Crystal	Symmetry	Method	Average volume per atom [Å³ per atom]
Al2B (aluminum boride)	P-3m1	r²SCAN	12.6